Calculated properties

Calculations on La3Pd4Au2 [C2/m, monoclinic] with r2SCAN yield an ε″ (interband, 3 eV) of 14 and an ε″ (interband, 5 eV) of 7.0.